formula & space group & functional & result \\
\hline
LaNbO & P2_1/m, #11 & DFT (r2SCAN) & volume of the unit cell 1369 Å³; number of atoms in the cell 78 \\
CoNiAgIr & Pmm2, #25 & MS-PBEl & volume of the unit cell (4 atoms) 54.42 Å³; volume per atom 13.60 Å³ \\
Ti4Ni7AgAl4 & P-43m, #215 & DFT (r2SCAN) & volume of the unit cell 207.7 Å³; number of atoms in the cell 16; volume per atom 12.98 Å³ \\
C8H13Br2NO4 & P2_1, #4 & r2SCAN+rVV10 & volume of the unit cell (Z = 2) 554.4 Å³ \\
CuAl2-type Mo2B & - & hybrid DFT (HSE06) & volume of the unit cell (Z = 4) 143.7 Å³ \\
Li2GaAlSe4 & I-42m & DFT (r2SCAN) & volume of the unit cell 367.2 Å³; number of formula units Z 2 \\
wurtzite GaSb & - & DFT (r2SCAN) & volume of the unit cell 115.3 Å³; number of atoms in the cell 4 \\
K2V3MoF12 & R-3m & r2SCAN+U & volume of the unit cell (hexagonal axes) 911.5 Å³; number of atoms in the cell 54 \\